Calculated properties

r2SCAN+rVV10 run on Ba6AuSe2I3 (C2/m) finished: mean Bader basin volume (Ba) = 30.5 Å³, mean Bader basin volume (Au) = 51.3 Å³, mean Bader basin volume (Se) = 43.2 Å³, mean Bader basin volume (I) = 53.0 Å³
r2SCAN run on LaNiIr (C2/m) finished: mean Bader basin volume (La) = 20.5 Å³, mean Bader basin volume (Ni) = 14.2 Å³, mean Bader basin volume (Ir) = 21.8 Å³
r2SCAN run on ZrCu3Zn2 (P63/mmc) finished: mean Bader basin volume (Zr) = 14.4 Å³, mean Bader basin volume (Cu) = 14.4 Å³, mean Bader basin volume (Zn) = 13.8 Å³
r2SCAN run on Sr5O(AsO4)3 (No. 176) finished: mean Bader basin volume (Sr) = 17.1 Å³, mean Bader basin volume (As) = 7.8 Å³, mean Bader basin volume (O) = 16.7 Å³
r2SCAN run on Ca7Ni4Sn13 (No. 83) finished: mean Bader basin volume (Ca) = 14.8 Å³, mean Bader basin volume (Ni) = 17.5 Å³, mean Bader basin volume (Sn) = 31.0 Å³
r2SCAN run on KUVO6 (No. 14) finished: mean Bader basin volume (K) = 21.1 Å³, mean Bader basin volume (U) = 14.1 Å³, mean Bader basin volume (V) = 7.1 Å³, mean Bader basin volume (O) = 16.5 Å³
r2SCAN run on Ra2MgMoO6 (No. 225) finished: mean Bader basin volume (Ra) = 23.5 Å³, mean Bader basin volume (Mg) = 5.0 Å³, mean Bader basin volume (Mo) = 8.4 Å³, mean Bader basin volume (O) = 13.1 Å³
r2SCAN run on BaY2Mg9 (No. 166) finished: mean Bader basin volume (Ba) = 31.9 Å³, mean Bader basin volume (Y) = 24.4 Å³, mean Bader basin volume (Mg) = 27.7 Å³
r2SCAN run on CaIr4Sn6 (I-42m) finished: mean Bader basin volume (Ca) = 14.1 Å³, mean Bader basin volume (Ir) = 23.4 Å³, mean Bader basin volume (Sn) = 21.5 Å³
r2SCAN run on BaVSbO6 (No. 163) finished: mean Bader basin volume (Ba) = 25.7 Å³, mean Bader basin volume (V) = 6.2 Å³, mean Bader basin volume (Sb) = 9.2 Å³, mean Bader basin volume (O) = 15.4 Å³
r2SCAN+U run on LiFeGe2O6 (No. 15) finished: mean Bader basin volume (Li) = 3.5 Å³, mean Bader basin volume (Fe) = 7.7 Å³, mean Bader basin volume (Ge) = 7.5 Å³, mean Bader basin volume (O) = 14.6 Å³
r2SCAN run on PdPt5B3 (No. 12) finished: mean Bader basin volume (Pd) = 15.3 Å³, mean Bader basin volume (Pt) = 17.5 Å³, mean Bader basin volume (B) = 5.6 Å³
r2SCAN+rVV10 run on NaAc2PaSe6 (R3) finished: mean Bader basin volume (Na) = 9.2 Å³, mean Bader basin volume (Ac) = 27.7 Å³, mean Bader basin volume (Pa) = 19.8 Å³, mean Bader basin volume (Se) = 38.5 Å³
r2SCAN run on Cu2ZrTeSeS (No. 12) finished: mean Bader basin volume (Cu) = 14.3 Å³, mean Bader basin volume (Zr) = 13.7 Å³, mean Bader basin volume (Te) = 32.2 Å³, mean Bader basin volume (Se) = 28.6 Å³, mean Bader basin volume (S) = 24.2 Å³
r2SCAN run on Na2Bi(AsO4)(CO3) (P21/m) finished: mean Bader basin volume (Na) = 9.2 Å³, mean Bader basin volume (Bi) = 19.3 Å³, mean Bader basin volume (C) = 3.5 Å³, mean Bader basin volume (As) = 8.0 Å³, mean Bader basin volume (O) = 17.2 Å³
r2SCAN run on SrCaGaAl (No. 38) finished: mean Bader basin volume (Sr) = 22.9 Å³, mean Bader basin volume (Ca) = 17.8 Å³, mean Bader basin volume (Ga) = 43.5 Å³, mean Bader basin volume (Al) = 36.2 Å³